DFT results

According to r²SCAN, Pt7InGe2Bi2 (I4/mmm) has a mean Pt Bader volume of 20.8 Å³, a mean In Bader volume of 13.0 Å³, a mean Ge Bader volume of 16.6 Å³ and a mean Bi Bader volume of 24.1 Å³.

According to r²SCAN+U, BeMnO5Pa (C2/c, monoclinic) has a VBM offset between the two spin channels of 0.19 eV and an E_CBM(opposite spin) − E_CBM of 0.71 eV.

At the r²SCAN level, Hf3TiFe4 (P4/mmm) shows a largest sphere-integrated spin magnetic moment of 1.05 μB.

At the r²SCAN level, AgNiY4 (F-43m, cubic) shows a shear modulus of 24.7 GPa, an elastic modulus of 65.0 GPa, a transverse contraction ratio of 0.32, a mass density of 5.78 g/cm³, a bulk modulus of 59.3 GPa and a universal anisotropy factor A_U of 0.01.